First-principles data

Compound & Symmetry & Case & Method & Calculated gap at face [eV] \\
\hline
sarcopside-type Ni3(PO4)2 & P21/c & (001) surface, ending in Ni over O & r2SCAN+U & 2.52 \\
MgZn3Se4 & I-42m & (102) surface, ending in MgZn3Se4 over MgZn3Se4 & r2SCAN & 2.18 \\